DFT results

We ran r²SCAN on monoclinic YAuSi₂ in P2₁/m and found that its yttrium electric field gradient (Vzz) is 1.14 ×10²¹ V/m² and its Y quadrupolar asymmetry parameter ηQ is 0.63.
We ran r2SCAN+rVV10 on Y2PdTe in Cmcm and found that its palladium electric field gradient (Vzz) is -7.35 ×10²¹ V/m², its Pd quadrupolar asymmetry parameter ηQ is 0.17, its abs(CQ) for Pd is 117 MHz, its highest ν_NQR(Pd) is 35.0 MHz, its tellurium electric field gradient (Vzz) is 4.49 ×10²¹ V/m² and its Te quadrupolar asymmetry parameter ηQ is 0.82.
When monoclinic BaPt₂Zn₃ in C2/m is calculated with r²SCAN, the barium electric field gradient (Vzz) is -8.19 ×10²¹ V/m², the Ba quadrupolar asymmetry parameter ηQ is 0.51, the abs(CQ) for Ba is 46.7 MHz and the highest ν_NQR(Ba) is 24.4 MHz.
When La4AuC in C2/c is calculated with r²SCAN, the carbon electric field gradient (Vzz) is -0.77 ×10²¹ V/m² and the C quadrupolar asymmetry parameter ηQ is 0.13.
We ran r²SCAN on Ti6WFe5 in Immm and found that its tungsten electric field gradient (Vzz) is -1.70 ×10²¹ V/m² and its W quadrupolar asymmetry parameter ηQ is 0.83.
We ran r²SCAN on Mg3GaAs3 in Pnma and found that its gallium electric field gradient (Vzz) is 2.22 ×10²¹ V/m², its Ga quadrupolar asymmetry parameter ηQ is 0.05, its abs(CQ) for Ga is 9.20 MHz and its highest ν_NQR(Ga) is 4.60 MHz.
We ran r²SCAN on tetragonal MgNi₈ in I4/mmm and found that its magnesium electric field gradient (Vzz) is -0.03 ×10²¹ V/m².
When SrMgPaN3 in P21/m is calculated with r²SCAN, the strontium electric field gradient (Vzz) is -9.00 ×10²¹ V/m², the Sr quadrupolar asymmetry parameter ηQ is 0.15, the abs(CQ) for Sr is 66.4 MHz, the highest ν_NQR(Sr) is 11.0 MHz, the magnesium electric field gradient (Vzz) is -3.69 ×10²¹ V/m² and the Mg quadrupolar asymmetry parameter ηQ is 0.52.
We ran r²SCAN on tetragonal Fe₂Rh₅Ir in I4/mmm and found that its iron electric field gradient (Vzz) is -1.47 ×10²¹ V/m² and its Fe quadrupolar asymmetry parameter ηQ is 0.65.
We ran r2SCAN+U on MnNb2O6 in Pbcn and found that its manganese electric field gradient (Vzz) is 1.37 ×10²¹ V/m², its Mn quadrupolar asymmetry parameter ηQ is 0.37, its abs(CQ) for Mn is 10.9 MHz, its highest ν_NQR(Mn) is 3.19 MHz, its niobium electric field gradient (Vzz) is 6.87 ×10²¹ V/m² and its Nb quadrupolar asymmetry parameter ηQ is 0.23.
When orthorhombic Sr₃Au₉Sn₂ in Immm is calculated with r²SCAN, the tin electric field gradient (Vzz) is -9.58 ×10²¹ V/m² and the Sn quadrupolar asymmetry parameter ηQ is 0.63.
We ran r2SCAN+rVV10 on orthorhombic RbCuZrTe₂S in Cmcm and found that its tellurium electric field gradient (Vzz) is 7.46 ×10²¹ V/m², its Te quadrupolar asymmetry parameter ηQ is 0.85, its sulfur electric field gradient (Vzz) is 3.49 ×10²¹ V/m², its S quadrupolar asymmetry parameter ηQ is 0.96, its abs(CQ) for S is 5.85 MHz and its highest ν_NQR(S) is 3.35 MHz.
When orthorhombic MnAl₂ in Pnma is calculated with r²SCAN, the manganese electric field gradient (Vzz) is -1.83 ×10²¹ V/m², the Mn quadrupolar asymmetry parameter ηQ is 0.14, the abs(CQ) for Mn is 14.6 MHz and the highest ν_NQR(Mn) is 4.36 MHz.
When monoclinic calcium closo-dodecaborate in C2/c is calculated with r²SCAN, the calcium electric field gradient (Vzz) is 2.69 ×10²¹ V/m², the Ca quadrupolar asymmetry parameter ηQ is 0.06, the abs(CQ) for Ca is 2.65 MHz and the highest ν_NQR(Ca) is 0.568 MHz.
We ran r²SCAN on orthorhombic Hf₆NbAl₅ in Cmmm and found that its niobium electric field gradient (Vzz) is -8.90 ×10²¹ V/m², its Nb quadrupolar asymmetry parameter ηQ is 0.76, its abs(CQ) for Nb is 68.8 MHz and its highest ν_NQR(Nb) is 10.9 MHz.
We ran r²SCAN on monoclinic LiSr₂Al(CN₂)₄ in C2/c and found that its lithium electric field gradient (Vzz) is 0.095 ×10²¹ V/m², its Li quadrupolar asymmetry parameter ηQ is 0.13, its abs(CQ) for Li is 0.092 MHz, its highest ν_NQR(Li) is 0.046 MHz, its aluminum electric field gradient (Vzz) is 0.53 ×10²¹ V/m² and its Al quadrupolar asymmetry parameter ηQ is 0.95.
We ran r²SCAN on tetragonal Hf₃Pd₄Al in P4/mmm and found that its palladium electric field gradient (Vzz) is 4.13 ×10²¹ V/m², its Pd quadrupolar asymmetry parameter ηQ is 0.46, its abs(CQ) for Pd is 65.9 MHz, its highest ν_NQR(Pd) is 19.0 MHz, its aluminum electric field gradient (Vzz) is 1.58 ×10²¹ V/m² and its Al quadrupolar asymmetry parameter ηQ is 0.00.
When monoclinic Ca₂MgRuO₆ in P2₁/c is calculated with r²SCAN, the calcium electric field gradient (Vzz) is -2.03 ×10²¹ V/m², the Ca quadrupolar asymmetry parameter ηQ is 0.21, the abs(CQ) for Ca is 2.00 MHz, the highest ν_NQR(Ca) is 0.428 MHz, the magnesium electric field gradient (Vzz) is -0.32 ×10²¹ V/m² and the Mg quadrupolar asymmetry parameter ηQ is 0.80.
We ran r²SCAN on trigonal Ca₃In₂Ga in P3̄m1 and found that its indium electric field gradient (Vzz) is -0.58 ×10²¹ V/m², its In quadrupolar asymmetry parameter ηQ is 0.00, its abs(CQ) for In is 10.8 MHz, its highest ν_NQR(In) is 1.80 MHz, its gallium electric field gradient (Vzz) is 0.75 ×10²¹ V/m² and its Ga quadrupolar asymmetry parameter ηQ is 0.00.
We ran r²SCAN on monoclinic CaMg₃In₉ in C2/m and found that its calcium electric field gradient (Vzz) is 0.39 ×10²¹ V/m², its Ca quadrupolar asymmetry parameter ηQ is 0.04, its abs(CQ) for Ca is 0.384 MHz and its highest ν_NQR(Ca) is 0.082 MHz.
When orthorhombic Co₅Rh in Cmmm is calculated with r²SCAN, the rhodium electric field gradient (Vzz) is -1.06 ×10²¹ V/m² and the Rh quadrupolar asymmetry parameter ηQ is 0.50.
When Zr12AgIn3 in P4/mmm is calculated with r²SCAN, the silver electric field gradient (Vzz) is -0.40 ×10²¹ V/m² and the Ag quadrupolar asymmetry parameter ηQ is 0.00.
When KPaP2 in R-3m is calculated with r2SCAN+rVV10, the phosphorus electric field gradient (Vzz) is 2.16 ×10²¹ V/m² and the P quadrupolar asymmetry parameter ηQ is 0.00.
We ran r2SCAN+rVV10 on cubic Rb₂KGdCl₆ in Fm3̄m and found that its rubidium electric field gradient (Vzz) is 0.00 ×10²¹ V/m², its potassium electric field gradient (Vzz) is 0.00 ×10²¹ V/m², its gadolinium electric field gradient (Vzz) is 0.00 ×10²¹ V/m², its chlorine electric field gradient (Vzz) is 1.21 ×10²¹ V/m², its Cl quadrupolar asymmetry parameter ηQ is 0.00 and its abs(CQ) for Cl is 2.40 MHz.